- Pb7O4(BO3)Br3 in C2/c: r2SCAN+D3 unit-cell volume 3053 Å³, number of formula units Z 8
- ZnSnBi2 in R3m: GGA-PBE unit-cell volume (hexagonal axes, 12 atoms) 437.2 Å³
- HfScCo in Ima2: CHGNet 0.3.0 (machine-learned potential) unit-cell volume 218.2 Å³, number of formula units Z 4
- ZrMn6AlIn4Sn in P-6m2: GGA-PBEsol unit-cell volume (Z = 1) 212.1 Å³, volume per atom 16.32 Å³
- VAlO3 in R-3: GGA-PBEsol unit-cell volume (hexagonal axes) 276.6 Å³, number of formula units Z 6
- CsCl-type PdIn: optB86b-vdW unit-cell volume (Z = 1) 35.12 Å³
- w-BN: PW91 unit-cell volume (Z = 2) 23.81 Å³, volume per atom 5.953 Å³
- Cs2MgCdP2 in P-4m2: GGA-PBEsol unit-cell volume 170.4 Å³, number of formula units Z 1